formula & space group & method & remark & Pugh's ductility index (B/G) & longitudinal sound velocity [km s⁻¹] & S-wave velocity V$_S$ [km s⁻¹] & Debye velocity [km s⁻¹] & Debye temperature T$_D$ [K] & glass limit of κ$_{lat}$ [W/mK] \\
\hline
Sr2CaZn2Ge2 & R-3m & r²SCAN+rVV10 & metallic, and in good metals electrons carry most of the heat & 1.58 & 4.13 & 2.42 & 2.68 & 264 & 0.54 \\
Ag1 Sb4 Sn5 & I4/mmm & r²SCAN+rVV10 & metallic, and in good metals electrons carry most of the heat & 2.92 & 3.46 & 1.68 & 1.88 & 186 & 0.42 \\